[Boltzmann equation in r2SCAN] NaLaFe₆Pd₂Sb₂₄ [No. 148], temperature: 300: mean lattice thermal conductivity at 300 K by the Boltzmann equation in r2SCAN = 3.32 W/(m K), lattice thermal conductivity in its worst direction at 300 K by the Boltzmann equation in r2SCAN = 3.20 W/(m K), ratio of the best direction's lattice thermal conductivity to the worst's at 300 K by the Boltzmann equation in r2SCAN = 1.12, mean width of the phonons, as a share of their frequency, at 300 K by the Boltzmann equation in r2SCAN = 0.85 %, share of the lattice thermal conductivity that is tunnelling between modes at 300 K by the Boltzmann equation in r2SCAN = 7.34 %
[Boltzmann equation in r2SCAN+D4] PtGa2V2Te7 [R3m], temperature: 300 (remark: without scattering by spins): mean lattice thermal conductivity at 300 K by the Boltzmann equation in r2SCAN = 9.80 W/(m K)